chalcopyrite cadmium germanium diphosphide [I-42d, #122], vanadium replacing Ge, 1-in-8 replacement / BEEF-vdW / total spin magnetic moment of the cell 0.999 μB / maximum local spin moment 0.992 μB
La2PbTiO6 [R3], P substituting for O (site 1 of 2), 1 in 24 / mTASK / total spin magnetic moment of the cell 1 μB / maximum local spin moment 0.245 μB
LiNbO3-type MgTiO3 [R3c], Mn substituting for Ti, 12.5% Mn / vdW-DF-cx / total spin magnetic moment of the cell 3 μB / maximum local spin moment 2.569 μB
Mg5ZnO6 [Pmmm, #47], N replacing O (site 3 of 4), 1-in-24 replacement / r2SCAN meta-GGA / total spin magnetic moment of the cell 1 μB / maximum local spin moment 0.371 μB
CsB2TaO6 [Pmn21, #31], Hf replacing Ta, 1-in-4 replacement / DFT (PBEsol) / total spin magnetic moment of the cell 1 μB / maximum local spin moment 0.358 μB
HfVSi2O7 [C2], neutral He interstitial, 33-atom cell / r2SCAN meta-GGA / total spin magnetic moment of the cell 9 μB / maximum local spin moment 2.398 μB
Ba2SrCl6 [P-62m], S substituting for Cl (12-fold site), 5.56% S / DFT (PBEsol) / total spin magnetic moment of the cell 1 μB / maximum local spin moment 0.707 μB
In6Se5S [P3m1, #156], Cl replacing S, 1-in-4 replacement / RS-DDH (remark: doubtful: a missing or small moment may come from starting with too little spin, or none) / total spin magnetic moment of the cell 0.000 μB / maximum local spin moment 0.000 μB